crystal & symmetry & method & sizes of spin moments (with spin-orbit coupling, Hf) [μB] & net spin moment (with spin-orbit coupling) [μB per formula unit] \\
\hline
Ag2Hf & I4/mmm, no. 139 & r²SCAN & 0.19 & 0.34 \\